Reported measurements

Task: give the experimental result for Mg10Ir19B16 (I-43m).
Answer: Sommerfeld coefficient 52.2 mJ/(mol K²)

Q: What Sommerfeld coefficient has been measured for Nb?
A: 7.719 mJ/(mol K²).

Task: give the experimental result for YbB12 (approximate; Kondo insulator, T-linear term in insulating state).
Answer: Sommerfeld coefficient 4 mJ/(mol K²)

Q: What Sommerfeld coefficient has been measured for USb2 (powder)?
A: 12.48 mJ/(mol K²).

Q: What Sommerfeld coefficient has been measured for Hg (α)?
A: 1.91 mJ/(mol K²).

Task: give the experimental result for Sc0.757In0.243 (P63/mmc, DO19, total at zero field, including spin-fluctuation enhancement).
Answer: Sommerfeld coefficient 22.3 mJ/(mol K²)

Task: give the experimental result for CeSi2 (I41/amd, polycrystal, ThSi2 type, extrapolated from above 16 K using LaSi2 lattice curve, excluding low-temperature upturn).
Answer: Sommerfeld coefficient 87 mJ/(mol K²)

Q: What Sommerfeld coefficient has been measured for CeOs2 (Fd-3m, MgCu2 type)?
A: 24 mJ/(mol K²).

Task: give the experimental result for LuB12.
Answer: Sommerfeld coefficient 4.2 mJ/(mol K²)

Task: give the experimental result for V3Si (Pm-3n, A15, non-transforming cubic sample, normal state in 18-19 T field).
Answer: Sommerfeld coefficient 58 mJ/(mol K²)

Task: give the experimental result for UCd11.
Answer: Sommerfeld coefficient 290 mJ/(mol K²)

Q: What Sommerfeld coefficient has been measured for Rh0.8Cu0.2?
A: 2.7 mJ/(mol K²).

Q: What Sommerfeld coefficient has been measured for CeRhIn5 (in the antiferromagnetic state, ambient pressure)?
A: 49.98 mJ/(mol K²).

Q: What Sommerfeld coefficient has been measured for Zr (low temperature)?
A: 2.9 mJ/(mol K²).

Q: What Sommerfeld coefficient has been measured for CeRhIn5 (P4/mmm, HoCoGa5 type)?
A: 200.2 mJ/(mol K²).

Task: give the experimental result for K0.9Mo6O17.
Answer: Sommerfeld coefficient 1.599 mJ/(mol K²)